| Formula | Space group | Theory | Result |
|---|---|---|---|
| cubic SnMn3 | #225 | DFT-r2SCAN | J_s 0.60 T; electron spin polarisation at ε_F -56 % |
| cubic Ga6MnLa2 | #225 | DFT-r2SCAN | J_s 0.18 T; electron spin polarisation at ε_F 8 % |
| Li2MgVF6 | R3 | r2SCAN+U | J_s 0.34 T |
| apatite-type Mn3Ba5O12F | - | r2SCAN+U | J_s 0.064 T |
| monoclinic Zn2La6Ca | #12 | DFT-r2SCAN | J_s 0.018 T; electron spin polarisation at ε_F 4 % |
| cubic RhInBa2O6 | #225 | DFT-r2SCAN | J_s 0.17 T; electron spin polarisation at ε_F -100 % |
| monoclinic W4Fe3N8 | #12 | DFT-r2SCAN | J_s 0.30 T; electron spin polarisation at ε_F -64 % |
| GdPaRu2 | P4/mmm | DFT-r2SCAN | J_s 1.00 T; electron spin polarisation at ε_F 1 % |
| monoclinic CrCuNaS3 | #11 | DFT-r2SCAN | J_s 0.25 T; electron spin polarisation at ε_F 41 % |